Calculated properties

We ran r²SCAN+rVV10 on C10H11CrNO2 [P21/m, No. 11] and found that its mean atomic volume is 9.8 Å3/atom.
When the point defect O_N in CdCON2H4Cl2 [P-1, No. 2] (site 2i at 0.23 0.84 0.42) is calculated with r²SCAN+rVV10 with HSE06 band edges, the luminescence band width at 300 K for capture of a hole by the defect with charge 0 is 0.70 eV.
When Na5CoO2(CO3) [P2, No. 3] is calculated with r²SCAN+U, the me* is 1.10 m₀.
We ran r²SCAN+rVV10 on C10H8AgClN2 [C2/c, No. 15] and found that its E_above_hull is 236 meV per atom, its cohesive energy per atom is 5.03 eV per atom and its density ρ is 2.23 g cm⁻³.
We ran r²SCAN+U on BiMnCrO6 (bismuth manganese chromium oxide) [P42nm, No. 102] and found that its E_above_hull is 101 meV per atom, its density ρ is 6.97 g cm⁻³ and its spin-orbit-corrected formation energy per atom is -1.591 eV per atom.
We ran DFT-r2SCAN on MgO4 (magnesium oxide) [P2/m, No. 10] (remark: doubtful) and found that its unit-cell parameter c is 6.950 Å and its interaxial angle β in the conventional cell is 96.83 °.
We ran r²SCAN+rVV10 on MgZn4Se5 (magnesium zinc selenide) [I-4, No. 82] and found that its density ρ is 4.89 g cm⁻³, its energy relative to competing phases is 13 meV per atom and its cohesive energy per atom is 3.15 eV per atom.
We ran DFT (LDA) on a 2D form of CdSbO2F [P21/m, No. 11] (2 layers) and found that its surface ionization potential (IP) is 6.40 eV.
We ran DFT-r2SCAN on potassium tetrafluoroindate [Pnma, No. 62] and found that its E_above_hull is 1 meV per atom, its cohesive energy per atom is 4.06 eV per atom and its density ρ is 3.78 g cm⁻³.
When tristrontium diphosphide [Ia-3, No. 206] is calculated with DFT-HSE06, the theoretical smallest valence-to-conduction band separation at the same k-point is 2.07 eV and the theoretical electronic band gap Eg with SOC included is 2.02 eV.
We ran DFT-HSE06 on La6Sb2TeS3 [C2/m, No. 12] and found that its theoretical electronic band gap Eg with SOC included is 0.00 eV.
We ran DFT-r2SCAN on TaPt8 [I4/mmm] and found that its shear modulus is 89.1 GPa, its Young modulus is 241 GPa, its Poisson's ratio (μ) is 0.35, its density ρ is 20.8 g cm⁻³, its B is 274 GPa and its universal anisotropy is 0.35.
When Ti3AuC [Cmcm] is calculated with DFT-r2SCAN, the unscreened free-electron (Drude) plasma energy is 2.99 eV, the minimum unscreened ħω_p over polarizations is 1.73 eV, the lowest plasmon energy ħω_pl is 14.23 eV, the quasi-static Q_LSPR (−ε1/ε2) at 633 nm is 0.07, the opaque-surface solar absorptance α_sol is 45 % and the T_lum (film thickness 10 nm) is 29 %.
We ran r²SCAN+rVV10 on Ag2SnSbSe4 [I4/mmm, No. 139] and found that its average Ag Bader charge is 0.40 e, its average Sn Bader charge is 1.03 e, its average Sb Bader charge is 0.92 e and its average Se Bader charge is -0.69 e.
When intermetallic FePtNi3 [Imm2, No. 44] is calculated with DFT-PBEsol, the formation energy from the elements is -0.07 eV per atom.
We ran DFT-r2SCAN on intermetallic SrPdZn11 [C2/m, No. 12] and found that its ρλ along the worst axis is 15.1 ×10⁻¹⁶ Ω m².
When LaMg2MnN4 (lanthanum magnesium manganese nitride) [Pmn21, No. 31] is calculated with DFT-r2SCAN, the elastic stiffness C44 is 33.5 GPa, the elastic stiffness C55 is 56.4 GPa and the elastic stiffness C66 is 53.2 GPa.
When amorphous Al0.8Si0.2O1.6 on SiGe3 is calculated with r²SCAN with hybrid band edges (remark: a learned potential made the glass; this method failed its lab check), the ΔEc (barrier for electrons) is 2.854 eV and the ΔEv (barrier for holes) is 3.862 eV.
When Zr6Sn2O (zirconium tin oxide) [P4/mnc, No. 128] (wavelength: 555, thickness: 200) is calculated with PBEsol, for the best-conducting or the mean polarisation (remark: above a zero of ε1 at 0.44 eV that is too damped to count), the energy of the lowest-lying plasmon mode for the most conducting or the mean polarization is 15.78 eV.
When a (1 1 0)-oriented surface of Sc2Cr4Si5 (scandium chromium silicide) [Ibam, No. 72] (Sc termination above 4 Si) is calculated with DFT-r2SCAN, the WF is 3.49 eV.
We ran WC on intermetallic CaZnAl [F-43m, No. 216] and found that its mean atomic volume is 23.1 Å3/atom.
We ran OFR2 on In5N3As2 [I4/mmm, No. 139] (remark: doubtful: it includes the strain energy of another functional's geometry) and found that its formation energy from the elements is 0.28 eV per atom.
When intermetallic ScPd6Al [P4/mmm, No. 123] is calculated with DFT-r2SCAN, the unscreened free-electron (Drude) plasma energy is 4.24 eV, the opaque-surface solar absorptance α_sol is 41 %, the T_lum (film thickness 10 nm) is 14 %, the width of the energy range where the principal components of Re ε differ in sign is 0.00 eV and the average interband ε₂ between 800 and 2500 nm is 32.
We ran DFT-r2SCAN on Ba2LaMg9 [R-3m] and found that its real part of the dielectric constant at a wavelength of 633 nm is -7.7 and its dielectric loss factor ε″ at 633 nm wavelength is 11.
When La3P2O [Pnma, No. 62] is calculated with DFT-r2SCAN, the nearest-neighbour bond length d(La–O) is 2.31 Å and the nearest-neighbour bond length d(La–P) is 2.97 Å.
We ran DFT-HSE06 on Al5As4Sb [Imm2] and found that its theoretical energy gap is 1.54 eV.
We ran PBEsol+D3(BJ) on barium aluminum sulfide (1 0 0) [I422, No. 97] (3.8 Å film) (remark: doubtful: it includes the strain energy of another functional's geometry) and found that its surface energy σ is 0.49 J/m2.
When holes in α-B2O3 [P3121] is calculated with r²SCAN+SOC (remark: The holes are so heavy that they may hop rather than move in bands, which the calculation assumes), the Seebeck coefficient α for a doping density of 1e+18/cm³ at 300 K is 825 μV/K, the Seebeck coefficient α for a doping density of 1e+19/cm³ at 300 K is 626 μV/K, the Seebeck coefficient α for a doping density of 1e+20/cm³ at 300 K is 428 μV/K and the Seebeck coefficient α for a doping density of 1e+21/cm³ at 300 K is 233 μV/K.
When ZnInGaSe3S [P1, No. 1] is calculated with r²SCAN and r²SCAN+rVV10 (remark: signs depend on the cell's orientation), the electro-optic tensor element r43 is -0.11 pm/V, the electro-optic tensor element r23 is 0.09 pm/V, the electro-optic tensor element r22 is -0.08 pm/V, the electro-optic tensor element r61 is 0.03 pm/V, the electro-optic tensor element r42 is 0.01 pm/V and the electro-optic tensor element r12 is -0.01 pm/V.
When NaNi(SO4)F·2H2O [P21/m] is calculated with r²SCAN+U, the TCW is -34 K.
When the point defect Al_Ge in Cu2HgGeSe2S2 [C2, No. 5] (in the growth that favours it most) is calculated with r²SCAN with HSE06 band edges, the E_form (EF at midgap) is 0.67 eV.
When electrons in RbSbS2 [P-1] is calculated with r²SCAN+SOC, the Seebeck coefficient α for a doping density of 1e+18/cm³ at 900 K is -729 μV/K, the Seebeck coefficient α for a doping density of 1e+19/cm³ at 900 K is -531 μV/K, the Seebeck coefficient α for a doping density of 1e+20/cm³ at 900 K is -333 μV/K and the Seebeck coefficient α for a doping density of 1e+21/cm³ at 900 K is -138 μV/K.